Task: estimate the hybrid DFT (HSE06) result for CaCu3V4O12 [R-3].
Answer: calculated energy gap 1.65 eV

Q: What does hybrid DFT (HSE06) give for Ba2Zn2B6O13 [P-1]?
A: The calculated Eg^dir is 6.05 eV and the calculated E_gap with SO coupling is 5.97 eV.

Q: What does DFT (PBEsol) give for a neutral W-on-Mo antisite (site 2 of 8) in WMo9Ge4Si2 [P1] (32-atom cell)?
A: The D(E) averaged from about 0.4 eV below to about 0.4 eV above EF is 0.638 states/eV per atom.

Task: estimate the hybrid DFT (HSE06) result for a substitutional sulfur impurity at the oxygen site in glassy O60Ga40 (remark: this method failed its lab check; a learned potential made the glass).
Answer: std. dev. of the +2/+1 charge transition level (above VBM, over sites) 0.68 eV, std. dev. of the +1/0 charge transition level (above VBM, over sites) 0.53 eV and std. dev. of the +2/0 charge transition level (above VBM, over sites) 0.59 eV

Q: What does DFT (r2SCAN) give for SnAl4Ag3Ca2 [No. 115]?
A: The elastic tensor component C11 is 103 GPa, the elastic tensor component C12 is 37.1 GPa, the elastic tensor component C13 is 55.9 GPa, the elastic tensor component C33 is 99.2 GPa, the elastic tensor component C44 is 28.1 GPa and the elastic tensor component C66 is 30.2 GPa.

Q: What does DFT (r2SCAN) give for Zn2BaK2O4 [No. 12]?
A: The electron occupation of the 2p subshell per oxygen atom is 5.4 and the band center ε_2p − E_VBM of occupied O states is -1.44 eV.

Q: What does PBE0 give for Li2Ba2SbBi [No. 187]?
A: The mean atomic volume is 32.4 A^3/atom.

Task: estimate the DFT (r2SCAN) result for SrPdAgGa2 [I-4m2].
Answer: mean imaginary part of the interband dielectric function from 800 to 2500 nm 30